Computed values

crystal & theory & remark & migration barrier for O by vacancies in all three directions, by HSE06 [eV] \\
\hline
perovskite ScYO$_3$ & a search for hops corrected in HSE06 (with a learned potential, which alone relaxed some or all structures) & here with no correction for the supercell's size & 0.55 \\